Computed values

Compound & Symmetry & System & Functional & Remark & Result & lab value \\
\hline
ordered ScSe0.75S0.25 & Pm-3m, no. 221 & - & PET-OMAD-S (machine-learned potential) & - & Voigt–Reuss–Hill shear modulus 44.65 GPa; modulus of elasticity (Hill average) 115.4 GPa; max. Γ phonon freq. (computed cell) 268.1 cm^-1; mixing energy relative to ScS and ScSe in the Fm-3m structure 19.15 meV per atom; ν_VRH 0.292; polycrystalline longitudinal sound velocity 5.576 km s⁻¹ & - \\
VTiB2P & P3m1, no. 156 & - & r²SCAN & - & net spin moment 0.0 μB/atom & - \\
HfSiC2 & P3m1, no. 156 & uniaxial strain ε = +2% along [1-100] & PBEsol & - & lowest optical-branch frequency at the BZ center (negative for an imaginary mode) 163.5 cm^-1; average κL at room temperature 39.26 W/mK; lattice thermal conductivity κ⊥ (normal to c) at room temperature 45.33 W/mK; Tr(κL)/3 at room temperature with zero isotopic mass variance 40.15 W/mK & - \\
RaBaBi & I4/mmm & - & r2SCAN+rVV10 & - & density 6.77 g/cc; energy relative to competing phases 67 meV per atom; atomization energy per atom 3.06 eV/atom; DOS at the Fermi level 0.46 per eV per atom & - \\
PbZnS2 & P63mc & - & PET-OMat-S (machine-learned potential) & - & heat of formation -0.5 eV/atom & - \\
intermetallic Nb2Mo3 & R-3m, no. 166 & - & PET-OMat-S (machine-learned potential) & - & bulk modulus 221 GPa & - \\
rhodium ditelluride (RhTe2) & Pa-3, no. 205 & - & PET-OMAD-S (machine-learned potential) & without LO-TO splitting & ω_max(Γ) 198 cm^-1 & - \\
Tm2Ir5B4 & Fmmm & - & r²SCAN & - & density 14.97 g/cc; energy relative to competing phases -31 meV per atom; DOS at the Fermi level 0.28 per eV per atom & - \\
intermetallic NbTiMo2 & Fm-3m, no. 225 & - & PBEsol & - & density 8.755 g/cc; average nearest-neighbour interatomic distance 2.736 angstrom; cell parameter a 6.320 angstrom; average Ti-site bond length (8 nearest neighbors) 2.736 angstrom & - \\
α-gallium germanium telluride & - & - & r2SCAN+D4, averaged at 300 K & - & average effective mass of holes 0.24 m0 & - \\
KBe2Sb2 & I4/mmm & - & r2SCAN+rVV10 & - & V/N 23 Å3/atom & - \\
sodium hafnium nitride NaHf2N3 & I4/mmm, no. 139 & - & r²SCAN & - & conduction-band effective mass 0.38 m0 & - \\
potassium cobalt thallium hydride K2CoTlH6 & Fm-3m, no. 225 & - & r²SCAN & - & net spin moment 0.0 μB/atom & - \\
antifluorite rubidium telluride & - & uniaxial strain ε = -1% along [001] & HSE06 & - & calculated band gap 2.6 eV & unstrained Rb2Te (phase not stated): band gap = 3.3 eV \\
6H-silicon carbide & - & - & PBE0@PBE & - & calculated band gap 3.6 eV & band gap = 3.0 eV (6H, 300 K) \\
VHfCSi & P4/mmm, no. 123 & cell parameters taken from HfZrCSi & LDA & - & calculated band gap 0.0 eV & - \\